Computed values

When Sc2Zr3Co13 (No. 156) is calculated with r2SCAN, the net magnetic moment is 16.07 μB/formula unit. We ran r2SCAN on Ba3Dy4O9 (No. 155) (remark: 4f moments left out) and found that its net magnetic moment is 0.00 μB/formula unit. We ran r2SCAN on Sc2AlB2 (No. 65) and found that its net magnetic moment is 0.00 μB/formula unit. When AlRhO3 (No. 194) is calculated with r2SCAN, the net magnetic moment is 0.00 μB/formula unit.